Calculated properties

formula & space group & method & remark & result \\
\hline
Ca2Pt3AgSi4 & P-4m2 & r2SCAN & - & elastic tensor component C11 193 GPa; elastic tensor component C12 71.4 GPa; elastic tensor component C13 108 GPa; elastic tensor component C33 201 GPa; elastic tensor component C44 53.2 GPa; elastic tensor component C66 28.4 GPa \\
monoclinic AlAsS3 & C2/m & r²SCAN+rVV10 & elastically unstable & elastic tensor component C46 -0.7 GPa \\
rhombohedral CaRuF6 & R-3 & r2SCAN & - & elastic tensor component C11 24.8 GPa; elastic tensor component C12 -4.0 GPa; elastic tensor component C13 14.3 GPa; elastic tensor component C33 47.9 GPa; elastic tensor component C44 27.5 GPa; elastic tensor component C14 -12.6 GPa \\
Mg7Sb & Fm-3m & r2SCAN & - & elastic tensor component C11 71.9 GPa; elastic tensor component C12 29.2 GPa; elastic tensor component C44 24.1 GPa \\
monoclinic C2H13B11KNO & C2/m & r²SCAN+rVV10 & - & elastic tensor component C11 24.4 GPa; elastic tensor component C12 8.3 GPa; elastic tensor component C13 18.6 GPa; elastic tensor component C22 26.2 GPa; elastic tensor component C23 2.9 GPa; elastic tensor component C33 41.4 GPa \\
orthorhombic Ca2(SO3)2·H2O & Pbcn & r2SCAN & - & elastic tensor component C11 96.9 GPa; elastic tensor component C12 49.3 GPa; elastic tensor component C13 55.8 GPa; elastic tensor component C22 68.9 GPa; elastic tensor component C23 33.6 GPa; elastic tensor component C33 90.3 GPa \\
triclinic HfZr3O8 & P1 & r2SCAN & - & elastic tensor component C24 -1.3 GPa; elastic tensor component C25 -0.5 GPa; elastic tensor component C26 -2.8 GPa; elastic tensor component C34 0.9 GPa; elastic tensor component C35 -0.1 GPa; elastic tensor component C36 -0.3 GPa \\
tetragonal Zr2MnPd9 & P4/mmm & r2SCAN & - & elastic tensor component C11 248 GPa; elastic tensor component C12 138 GPa; elastic tensor component C13 139 GPa; elastic tensor component C33 241 GPa; elastic tensor component C44 98.9 GPa; elastic tensor component C66 97.6 GPa \\
monoclinic MgPdSi & P21/c & r2SCAN & - & elastic tensor component C44 56.5 GPa; elastic tensor component C55 38.4 GPa; elastic tensor component C66 30.4 GPa; elastic tensor component C15 3.9 GPa; elastic tensor component C25 1.9 GPa; elastic tensor component C35 4.4 GPa \\
triclinic C16H12CoN8 & P-1 & r²SCAN+rVV10 & - & elastic tensor component C44 12.7 GPa; elastic tensor component C55 8.9 GPa; elastic tensor component C66 15.6 GPa; elastic tensor component C14 8.4 GPa; elastic tensor component C15 1.8 GPa; elastic tensor component C16 9.4 GPa \\
orthorhombic NiPd5Zn6 & Cmmm & r2SCAN & - & elastic tensor component C11 231 GPa; elastic tensor component C12 116 GPa; elastic tensor component C13 146 GPa; elastic tensor component C22 231 GPa; elastic tensor component C23 145 GPa; elastic tensor component C33 184 GPa \\
Ho3Os & Pnma & r2SCAN & - & elastic tensor component C11 112 GPa; elastic tensor component C12 54.6 GPa; elastic tensor component C13 59.5 GPa; elastic tensor component C22 111 GPa; elastic tensor component C23 43.9 GPa; elastic tensor component C33 104 GPa \\
triclinic Rb4In2S5 & P-1 & r²SCAN+rVV10 & - & elastic tensor component C24 -3.8 GPa; elastic tensor component C25 0.8 GPa; elastic tensor component C26 -0.3 GPa; elastic tensor component C34 3.3 GPa; elastic tensor component C35 1.2 GPa; elastic tensor component C36 -3.0 GPa \\
monoclinic Na2C2O4N8·3H2O & C2 & r2SCAN & - & elastic tensor component C11 49.3 GPa; elastic tensor component C12 22.2 GPa; elastic tensor component C13 18.4 GPa; elastic tensor component C22 65.1 GPa; elastic tensor component C23 12.5 GPa; elastic tensor component C33 24.8 GPa \\
monoclinic MnInTiSe3 & P21/m & r2SCAN & - & elastic tensor component C11 70.5 GPa; elastic tensor component C12 20.5 GPa; elastic tensor component C13 13.1 GPa; elastic tensor component C22 80.7 GPa; elastic tensor component C23 19.8 GPa; elastic tensor component C33 33.8 GPa \\
orthorhombic Ir6Zn5Ge & Cmmm & r2SCAN & - & elastic tensor component C44 120 GPa; elastic tensor component C55 120 GPa; elastic tensor component C66 72.1 GPa \\
orthorhombic La4PdPt3 & Pmm2 & r2SCAN & - & elastic tensor component C44 32.4 GPa; elastic tensor component C55 14.8 GPa; elastic tensor component C66 27.7 GPa \\
triclinic RhS2O6F2 & P-1 & r²SCAN+rVV10 & - & elastic tensor component C11 79.4 GPa; elastic tensor component C12 9.5 GPa; elastic tensor component C13 15.6 GPa; elastic tensor component C22 44.2 GPa; elastic tensor component C23 14.2 GPa; elastic tensor component C33 31.5 GPa \\
monoclinic Pd4GeSi3 & Pm & r2SCAN & - & elastic tensor component C44 77.6 GPa; elastic tensor component C55 96.4 GPa; elastic tensor component C66 79.3 GPa; elastic tensor component C15 3.4 GPa; elastic tensor component C25 0.6 GPa; elastic tensor component C35 -5.3 GPa \\
cubic Cr3Rh & Pm-3n & r2SCAN & - & elastic tensor component C11 269 GPa; elastic tensor component C12 45.1 GPa; elastic tensor component C44 66.5 GPa \\
Y8BSe4S3 & R-3m & r2SCAN & - & elastic tensor component C11 157 GPa; elastic tensor component C12 41.7 GPa; elastic tensor component C13 57.8 GPa; elastic tensor component C33 143 GPa; elastic tensor component C44 69.3 GPa; elastic tensor component C14 -21.2 GPa \\
tetragonal Ti8NiPd3 & P4/mmm & r2SCAN & - & elastic tensor component C11 243 GPa; elastic tensor component C12 95.5 GPa; elastic tensor component C13 129 GPa; elastic tensor component C33 179 GPa; elastic tensor component C44 83.5 GPa; elastic tensor component C66 66.2 GPa \\
tetragonal BaCu2O4 & I41/a & r2SCAN & - & elastic tensor component C11 146 GPa; elastic tensor component C12 80.0 GPa; elastic tensor component C13 89.4 GPa; elastic tensor component C33 271 GPa; elastic tensor component C44 29.5 GPa; elastic tensor component C66 24.9 GPa \\
monoclinic Bi3InSn2Se8 & C2/m & r²SCAN+rVV10 & - & elastic tensor component C44 15.2 GPa; elastic tensor component C55 20.1 GPa; elastic tensor component C66 34.9 GPa; elastic tensor component C15 -2.2 GPa; elastic tensor component C25 -1.1 GPa; elastic tensor component C35 -5.2 GPa \\
ScSeS & C2/m & r2SCAN & - & elastic tensor component C46 2.9 GPa \\
monoclinic CrP3O9 & C2/c & r²SCAN+U & - & elastic tensor component C46 5.5 GPa \\
monoclinic Mg2Zn3Ga & Cm & r2SCAN & - & elastic tensor component C44 28.7 GPa; elastic tensor component C55 43.9 GPa; elastic tensor component C66 30.6 GPa; elastic tensor component C15 10.2 GPa; elastic tensor component C25 12.4 GPa; elastic tensor component C35 3.7 GPa \\
C18H32N4O4 & P-1 & r²SCAN+rVV10 & - & elastic tensor component C45 2.0 GPa; elastic tensor component C46 -1.5 GPa; elastic tensor component C56 -3.3 GPa \\
orthorhombic V2MnAl & Immm & r2SCAN & - & elastic tensor component C44 80.5 GPa; elastic tensor component C55 112 GPa; elastic tensor component C66 91.9 GPa \\
orthorhombic Gd2GeO5 & Pnma & r2SCAN & - & elastic tensor component C44 92.1 GPa; elastic tensor component C55 65.2 GPa; elastic tensor component C66 87.8 GPa \\
monoclinic Ca2MoO4F & C2/m & r²SCAN+U & - & elastic tensor component C46 34.0 GPa \\
CuIrS2 & R-3m & r2SCAN & - & elastic tensor component C11 177 GPa; elastic tensor component C12 68.4 GPa; elastic tensor component C13 90.3 GPa; elastic tensor component C33 301 GPa; elastic tensor component C44 12.5 GPa; elastic tensor component C14 -1.8 GPa \\